1. PdNiSi4 in R-3m: PBE unit-cell volume (hexagonal axes, 18 atoms) 268.6 Å³
2. Zr3NiAgCuAl3 in P-6: PET-OMat-S (machine-learned potential) cell volume V (9 atoms) 155.2 Å³
3. Cu₂IrO₃ in C2/m: r2SCAN unit cell volume (24 atoms) 282.5 Å³
4. Sr₃CeHg₄ in Im-3m: PET-OMat-S (machine-learned potential) conventional cell volume (16 atoms) 500.5 Å³
5. CaLi in Pm-3m: LDA cell volume 57.56 Å³, number of atoms in the cell 2
6. ThCr2Si2-type LaIr₂Si₂: PBEsol cell volume V 172.4 Å³, number of formula units Z 2
7. CaY₂Ru in P4/mmm: r2SCAN unit-cell volume (4 atoms) 114.2 Å³, volume per atom 28.54 Å³
8. CsTlCeF₆ in P312: r2SCAN conventional cell volume (9 atoms) 224.6 Å³, volume per atom 24.96 Å³